Calculated properties

Calculations on Zr2Ti2Cu2O in #139 (partner: Mg(0001)) with r²SCAN+rVV10 yield a work of adhesion to Mg(0001) (r2SCAN+rVV10) of 2.01 J/m2, a wetting ratio Wad/2γ with Mg(0001) (r²SCAN+rVV10) of 1.42 and an interfacial energy γ with the magnesium (0001) surface calculated using r2SCAN+rVV10 of 0.51 J/m2.